Simulation summary

r²SCAN gives calcium hafnium oxide (CaHfO3) (space group Cmcm, #63) a computed band gap of 3.63 eV.
r2SCAN+U gives Cs3MnFe2O6 (space group I-42d) a computed band gap of 1.35 eV.
HSE06@PBE gives rubidium silver bromide (RbAg3Br4) (space group Pm-3m, #221) a computed band gap of 2.07 eV.
PBE0 predicts that magnesium zinc oxide (Mg3ZnO4) (space group P3m1, #156) (+1.5% (11-20) biaxial strain) has a computed band gap of 4.53 eV.
DD-r2SCANH with spin-orbit coupling predicts that NaGaTe2 (space group I-42d) has a computed band gap of 2.73 eV.
PBEsol gives Al3N2As (space group P3m1, #156) (in the Al3N2P lattice) a computed band gap of 0.00 eV.
r2SCAN+rVV10 gives magnesium nickel iodide (MgNiI2) (space group P3m1, #156) a computed band gap of 0.96 eV.
HSE06@PBE predicts that CdZn2SSe2 (space group I-4m2, #119) (in the MgZn2SSe2 lattice) has a computed band gap of 2.21 eV.
HSE06 gives Tl4Ge2Te5 (space group P-1, #2) a computed band gap of 0.22 eV.
HSE06 gives paraelectric KH2AsO4 a computed band gap of 6.33 eV.
LAK predicts that AlWCO (space group P3m1, #156) (in the AlWCN lattice) has a computed band gap of 0.00 eV.
PBE predicts that fcc Ir (space group Fm-3m) (+3.6% shear strain between [001] and [110]) has a computed band gap of 0.00 eV. As measured, unstrained Ir (fcc, Fm-3m) has a band gap of 0 eV (a metal, no gap).